Computed values

According to LAK, trigonal SiGe7 in P3m1, trigonal has a unit cell volume of 189.6 Å³, a number of atoms in the cell of 8 and a volume per atom of 23.70 Å³.
According to r2SCAN, tetragonal Pd2ULi2 in I4/mmm, tetragonal has a unit cell volume (10 atoms) of 173.4 Å³ and a volume per atom of 17.34 Å³.
According to r2SCAN+SOC, cubic Al in Fm-3m, cubic has a unit cell volume of 63.41 Å³ and a number of atoms in the cell of 4.
At the r2SCAN level, rhombohedral ZnBa2TeO6 in R-3m, rhombohedral shows a unit cell volume (hexagonal axes) of 846.6 Å³, a number of formula units Z of 6 and a volume per atom of 14.11 Å³.
According to PBEsol, tetragonal CsO2 in I4/mmm, tetragonal has a unit cell volume (6 atoms) of 133.5 Å³.
At the PET-OMAD-S (machine-learned potential) level, rhombohedral Mo2VP3 in R32, rhombohedral shows a unit cell volume (hexagonal axes) of 246.6 Å³ and a number of atoms in the cell of 18.
According to HSE06, tetragonal Sn6Ru4Ce in I-42m, tetragonal has a unit cell volume (22 atoms) of 455.0 Å³.
At the PET-MAD-S 1.6 (machine-learned potential) level, monoclinic Ga2ZnTe4 in C2, monoclinic shows a unit cell volume of 429.4 Å³ and a number of atoms in the cell of 14.
At the rev-vdW-DF2 level, monoclinic Sc4S4TeSe in C2/m, monoclinic shows a unit cell volume of 468.3 Å³, a number of formula units Z of 2 and a volume per atom of 23.41 Å³.
At the r2SCAN+rVV10 level, rhombohedral GaRuYSb3 in R3m, rhombohedral shows a unit cell volume (hexagonal axes, 18 atoms) of 436.1 Å³ and a volume per atom of 24.23 Å³.
According to PBE, trigonal Mo2VN3 in P-3m1, trigonal has a unit cell volume (12 atoms) of 116.2 Å³.
According to r2SCAN, monoclinic CdAu5Pd6 in P2/m, monoclinic has a unit cell volume of 196.0 Å³ and a number of atoms in the cell of 12.
According to PET-OMAD-S+D3(BJ) (machine-learned potential), Mg2SeIBr in C2/m has a unit cell volume (20 atoms) of 488.5 Å³.
According to r2SCAN, cubic CuYCaSi in F-43m, cubic has a unit cell volume of 345.1 Å³ and a number of atoms in the cell of 16.
At the r2SCAN level, hexagonal PtThP in P-6m2, hexagonal shows a unit cell volume (3 atoms) of 61.32 Å³.
According to HISS+SOC, triclinic In2Cd2Ag2TeSe5 in P1, triclinic has a unit cell volume of 348.5 Å³ and a number of formula units Z of 1.
At the r2SCAN level, V5Ge in Cmmm shows a unit cell volume of 159.8 Å³ and a number of atoms in the cell of 12.
At the PET-OMAD-S (machine-learned potential) level, In2GaSb3 in P3m1 shows a unit cell volume (6 atoms) of 195.4 Å³.
According to PBEsol, beta-HgS in F-43m has a unit cell volume of 204.8 Å³ and a number of formula units Z of 4.
At the PBEsol level, monoclinic Al2Hg5 in C2/c, monoclinic shows a unit cell volume of 624.1 Å³, a number of atoms in the cell of 28 and a volume per atom of 22.29 Å³.
At the SevenNet-0 (machine-learned potential) level, rock salt AgCl in Fm-3m, cubic shows a unit cell volume of 177.2 Å³, a number of formula units Z of 4 and a volume per atom of 22.15 Å³.
At the r2SCAN+rVV10 level, orthorhombic TaNS in Pmmn, orthorhombic shows a unit cell volume of 103.9 Å³ and a number of atoms in the cell of 6.
At the PET-OMAD-S+D3(BJ) (machine-learned potential) level, GaAl5N6 in P31m shows a unit cell volume of 125.2 Å³, a number of atoms in the cell of 12 and a volume per atom of 10.43 Å³.
At the rev-vdW-DF2 level, 2H-MoTe2 shows a unit cell volume of 152.2 Å³ and a number of formula units Z of 2.